* Nb4Se3S5 in P3m1: GFN1-xTB (tight binding) (remark: doubtful: it relaxed to a cell whose proportions differ from the given one's by over 8%) unit cell volume 191.7 Å³, number of atoms in the cell 12
* V2RhPt in P4/mmm: r2SCAN unit cell volume 54.82 Å³, number of formula units Z 1, volume per atom 13.70 Å³
* rhombohedral Cs₃F₃O₃W in R3, #146: r2SCAN unit cell volume (hexagonal axes, 30 atoms) 648.8 Å³
* trigonal AsFeGe₄ in P3m1, #156: r2SCAN unit cell volume (Z = 1) 135.7 Å³
* C12H12S4 in P21/c: rVV10 (remark: doubtful: the cell isn't fully relaxed) unit cell volume (112 atoms) 1127 Å³, volume per atom 10.06 Å³
* cubic BNi₃Zr in Pm3̄m, #221: HSE06 unit cell volume (Z = 1) 59.35 Å³
* rhombohedral La₇RbSb₄Te₄ in R3̄m, #166: r2SCAN+rVV10 unit cell volume (hexagonal axes) 1722 Å³, number of atoms in the cell 48
* orthorhombic ordered Al₀.₂In₀.₄Ga₀.₄N in Immm, #71: SevenNet-0 (machine-learned potential) unit cell volume 222.3 Å³, number of atoms in the cell 20, volume per atom 11.11 Å³